Simulation summary

When monoclinic KInPu2Cl8 in P2/m, No. 10 is calculated with DFT-HSE06, the calculated smallest direct gap is 2.35 eV.

We ran DFT-HSE06 on trigonal BiPoI in P3m1, No. 156 and found that its calculated smallest direct gap is 1.14 eV and its calculated band gap with SOC is 0.00 eV.

We ran r2SCAN+rVV10 on monoclinic C19H13CoNO5 in C2/c, No. 15 and found that its calculated smallest direct gap is 1.27 eV.

We ran DFT-HSE06 on monoclinic NaSnBrCl2 in P2_1/m, No. 11 and found that its calculated smallest direct gap is 3.48 eV, its calculated band gap with SOC is 3.27 eV and its calculated min. direct gap (incl. SOC) is 3.41 eV.